hexagonal LaMnAl11O19 [P6_3mc] / r²SCAN+U / E_above_hull 0.0 meV/atom / mass per unit volume 4.37 g/cm^3
monoclinic Ge3Si7 [Cm], at the lattice parameters of Sn3Si7 / hybrid DFT (HSE06) / calculated band gap E_g 1.22 eV [measured: Si0.7Ge0.3 (alloy, amorphous): optical gap 1.55 eV (film, hydrogenated (a-Si1-xGex:H), glow discharge)]